At the HSE06 level, Ba$_{2}$Zn$_{2}$SiGe (P$\bar{6}$m2) shows a unit cell volume of 165.4 Å³ and a number of formula units Z of 1.
According to HSE06, K2Ca2PAs (P4mm) has a cell volume (6 atoms) of 195.2 Å³.
At the r2SCAN+rVV10 level, C$_{8}$H$_{9}$NO$_{6}$ (P$\bar{1}$) shows a volume of the conventional unit cell (48 atoms) of 425.3 Å³.
At the r2SCAN+SOC level, IrPd3Zn4 (P4/mmm) shows a unit-cell volume (8 atoms) of 110.4 Å³.
According to r2SCAN, La8MgHf15Ir16 (P-4m2) has a volume of the conventional unit cell (Z = 1) of 893.6 Å³.
According to r2SCAN+rVV10, C$_{13}$H$_{12}$N$_{2}$O$_{4}$ (P2$_{1}$) has a cell volume V (62 atoms) of 561.7 Å³ and a volume per atom of 9.060 Å³.
According to SevenNet-0 (machine-learned potential), rutile VO$_{2}$ has a unit cell volume (Z = 2) of 62.25 Å³ and a volume per atom of 10.38 Å³.
According to HSE06, cubic perovskite CsCaCl3 (Pm-3m) has a cell volume V of 161.1 Å³ and a number of atoms in the cell of 5.
According to optB88-vdW, Pb2SnZnTe4 (Pm) has a volume of the conventional unit cell of 303.1 Å³ and a number of formula units Z of 1.
According to PBEsol, Au2C3Se3 (P-1) has a conventional cell volume (Z = 2) of 303.0 Å³.
According to PBEsol, Sn$_{2}$Zn$_{3}$As$_{2}$O$_{2}$ (I4/mmm) has a cell volume V of 297.5 Å³ and a number of formula units Z of 2.
At the CHGNet 0.3.0 (machine-learned potential) level, Nb$_{2}$O$_{5}$ (Pmmn) shows a unit-cell volume of 204.7 Å³ and a number of formula units Z of 2.